DFT results

Cd₂O₆TeZn (P2₁/c) by the Wannier-Mott model (on r2SCAN's masses and permittivity) (remark: by the Wannier-Mott model) → calculated electron–hole binding energy counted in the optical gap E_opt 0.14 eV